DFT results

| Formula | Symmetry | Case | Method | Result |
|---|---|---|---|---|
| NiMgCa₂Sr | P4/mmm, tetragonal | - | r2SCAN | unscreened Drude plasma energy 3.31 eV; lowest unscreened intraband plasma energy over electric-field directions 3.21 eV; energy of the lowest plasmon mode 9.54 eV; plasmonic quality factor −ε_1/ε_2 at 633 nm 0.57; solar energy absorption of an opaque layer 40 %; luminous transmittance T_lum for a 10 nm thin film 42 % |
| MgZr(BO3)2 | R-3 | - | HSE06 | computed direct band gap 6.17 eV; computed energy gap including spin-orbit interaction 6.07 eV |
| Zn4BeS5 | I-4 | - | r2SCAN+rVV10 | volume per atom 18.2 Å3/atom |
| MnSiN2 | Pna21 | (010) surface, ending in N over MnSi, from the bulk band edges | HSE06 | surface ionization potential 5.56 eV |